{"formula": "wurtzite gallium nitride", "sg": "P63mc", "xc": "r2SCAN", "unit-cell volume (Z = 2) [Å³]": 45.48}
{"formula": "B3 aluminum antimonide", "xc": "LDA", "cell volume [Å³]": 230.3, "number of atoms in the cell": 8}
{"formula": "MgZnY4Sc2N2", "sg": "I4/mmm", "xc": "optB86b-vdW", "volume of the unit cell [Å³]": 409.8, "number of formula units Z": 2, "volume per atom [Å³]": 20.49}
{"formula": "La2MnSi2", "sg": "Pbam", "xc": "PBE", "conventional cell volume (20 atoms) [Å³]": 470.2, "volume per atom [Å³]": 23.51}
{"formula": "Ti2W5", "sg": "R-3m", "xc": "PET-MAD-S 1.6 (machine-learned potential)", "unit cell volume (hexagonal axes, Z = 3) [Å³]": 335.3}
{"formula": "MgZr2Rh3", "sg": "P4/mmm", "xc": "r2SCAN", "unit cell volume (6 atoms) [Å³]": 101.5}
{"formula": "TlCr3Se5", "sg": "C2/m", "xc": "r2SCAN", "volume of the conventional unit cell (36 atoms) [Å³]": 804.2}
{"formula": "FeNi3", "sg": "Fm-3m", "xc": "PBEsol", "volume of the conventional unit cell [Å³]": 170.9, "number of atoms in the cell": 16, "volume per atom [Å³]": 10.68}